First-principles data

We ran r2SCAN+rVV10 on ZnInAlTeSe₃ (space group P1, No. 1) and found that its vibrational entropy (50 K) is 39.2 J/(mol K), its vibrational entropy (100 K) is 101.5 J/(mol K), its vibrational entropy (200 K) is 196.0 J/(mol K), its vibrational entropy (298 K) is 259.0 J/(mol K), its vibrational entropy (600 K) is 377.3 J/(mol K) and its vibrational entropy (1000 K) is 465.5 J/(mol K). When LaRu₄P₁₂ (space group Im3̄, No. 204) is calculated with r2SCAN, the vibrational entropy (50 K) is 15 J/(mol K), the vibrational entropy (100 K) is 73 J/(mol K), the vibrational entropy (200 K) is 226 J/(mol K), the vibrational entropy (298 K) is 359 J/(mol K), the vibrational entropy (600 K) is 629 J/(mol K) and the vibrational entropy (1000 K) is 840 J/(mol K). We ran r2SCAN+rVV10 on In₂Se₃ (indium(III) selenide) (space group Cc, No. 9) and found that its vibrational entropy (50 K) is 38.5 J/(mol K), its vibrational entropy (100 K) is 88.5 J/(mol K), its vibrational entropy (200 K) is 160.0 J/(mol K), its vibrational entropy (298 K) is 206.5 J/(mol K), its vibrational entropy (600 K) is 292.0 J/(mol K) and its vibrational entropy (1000 K) is 355.0 J/(mol K). Experimentally, In2Se3 (phase not stated) has a standard entropy of 201.3 J/(mol K) (298.15 K). When TlAgZnF₆ (space group P3̄1c, No. 163) is calculated with r2SCAN, the vibrational entropy (50 K) is 44.1 J/(mol K), the vibrational entropy (100 K) is 106.2 J/(mol K), the vibrational entropy (200 K) is 209.7 J/(mol K), the vibrational entropy (298 K) is 286.2 J/(mol K), the vibrational entropy (600 K) is 433.8 J/(mol K) and the vibrational entropy (1000 K) is 546.3 J/(mol K). We ran r2SCAN+U on CsCoCl3·2H2O (space group Pcca) and found that its vibrational entropy (50 K) is 41 J/(mol K), its vibrational entropy (100 K) is 102 J/(mol K), its vibrational entropy (200 K) is 200 J/(mol K), its vibrational entropy (298 K) is 271 J/(mol K), its vibrational entropy (600 K) is 415 J/(mol K) and its vibrational entropy (1000 K) is 530 J/(mol K). We ran r2SCAN on Hf₂NbC₃ (space group P3̄m1, No. 164) and found that its vibrational entropy (50 K) is 6.0 J/(mol K), its vibrational entropy (100 K) is 28.8 J/(mol K), its vibrational entropy (200 K) is 75.0 J/(mol K), its vibrational entropy (298 K) is 115.2 J/(mol K), its vibrational entropy (600 K) is 204.0 J/(mol K) and its vibrational entropy (1000 K) is 276.6 J/(mol K). When TbAgTe₂ (space group P4̄2₁m, No. 113) is calculated with r2SCAN+rVV10, the vibrational entropy (50 K) is 40.4 J/(mol K), the vibrational entropy (100 K) is 90.8 J/(mol K), the vibrational entropy (200 K) is 154.0 J/(mol K), the vibrational entropy (298 K) is 192.4 J/(mol K), the vibrational entropy (600 K) is 261.6 J/(mol K) and the vibrational entropy (1000 K) is 312.4 J/(mol K). When Y2GeTe4 (space group C2/m) is calculated with r2SCAN+rVV10, the vibrational entropy (50 K) is 56.7 J/(mol K), the vibrational entropy (100 K) is 139.3 J/(mol K), the vibrational entropy (200 K) is 247.8 J/(mol K), the vibrational entropy (298 K) is 315.0 J/(mol K), the vibrational entropy (600 K) is 436.1 J/(mol K) and the vibrational entropy (1000 K) is 525.0 J/(mol K). We ran r2SCAN on L12 Zr₃In and found that its vibrational entropy (50 K) is 14.4 J/(mol K), its vibrational entropy (100 K) is 52.0 J/(mol K), its vibrational entropy (200 K) is 110.0 J/(mol K), its vibrational entropy (298 K) is 147.6 J/(mol K), its vibrational entropy (600 K) is 216.0 J/(mol K) and its vibrational entropy (1000 K) is 266.8 J/(mol K). We ran r2SCAN on pseudowollastonite-type SrGeO3 (space group C2/c) and found that its vibrational entropy (50 K) is 9.0 J/(mol K), its vibrational entropy (100 K) is 33.0 J/(mol K), its vibrational entropy (200 K) is 78.5 J/(mol K), its vibrational entropy (298 K) is 113.5 J/(mol K), its vibrational entropy (600 K) is 188.5 J/(mol K) and its vibrational entropy (1000 K) is 249.0 J/(mol K). When layered α-lithium aluminate (LiAlO2) is calculated with r2SCAN, the vibrational entropy (50 K) is 0.4 J/(mol K), the vibrational entropy (100 K) is 4.4 J/(mol K), the vibrational entropy (200 K) is 23.2 J/(mol K), the vibrational entropy (298 K) is 46.0 J/(mol K), the vibrational entropy (600 K) is 102.0 J/(mol K) and the vibrational entropy (1000 K) is 149.6 J/(mol K). As measured, LiAlO2 (phase not stated) has a standard entropy of 53.3 J/(mol K) (298 K). When Ce(CO₃)F (cerium fluorocarbonate) (space group P6̄2c, No. 190) is calculated with r2SCAN+U, the vibrational entropy (50 K) is 9.0 J/(mol K), the vibrational entropy (100 K) is 32.4 J/(mol K), the vibrational entropy (200 K) is 80.4 J/(mol K), the vibrational entropy (298 K) is 117.6 J/(mol K), the vibrational entropy (600 K) is 198.0 J/(mol K) and the vibrational entropy (1000 K) is 266.4 J/(mol K). When YNiGe₂ (space group Cmcm, No. 63) is calculated with r2SCAN, the vibrational entropy (50 K) is 12.4 J/(mol K), the vibrational entropy (100 K) is 44.4 J/(mol K), the vibrational entropy (200 K) is 98.0 J/(mol K), the vibrational entropy (298 K) is 134.4 J/(mol K), the vibrational entropy (600 K) is 202.0 J/(mol K) and the vibrational entropy (1000 K) is 252.4 J/(mol K). We ran r2SCAN+U on Mn2ZrSnO6 (space group R3) and found that its vibrational entropy (50 K) is 10 J/(mol K), its vibrational entropy (100 K) is 46 J/(mol K), its vibrational entropy (200 K) is 130 J/(mol K), its vibrational entropy (298 K) is 202 J/(mol K), its vibrational entropy (600 K) is 355 J/(mol K) and its vibrational entropy (1000 K) is 477 J/(mol K). We ran r2SCAN+rVV10 on ordered GeSe₀.₇₅S₀.₂₅ (space group P1̄, No. 2) and found that its vibrational entropy (50 K) is 11.0 J/(mol K), its vibrational entropy (100 K) is 29.4 J/(mol K), its vibrational entropy (200 K) is 57.4 J/(mol K), its vibrational entropy (298 K) is 75.8 J/(mol K), its vibrational entropy (600 K) is 109.8 J/(mol K) and its vibrational entropy (1000 K) is 135.2 J/(mol K). We ran r2SCAN+rVV10 on HgZn₂Se₃ (space group Cc, No. 9) and found that its vibrational entropy (50 K) is 45.6 J/(mol K), its vibrational entropy (100 K) is 103.2 J/(mol K), its vibrational entropy (200 K) is 188.4 J/(mol K), its vibrational entropy (298 K) is 244.2 J/(mol K), its vibrational entropy (600 K) is 346.2 J/(mol K) and its vibrational entropy (1000 K) is 421.8 J/(mol K).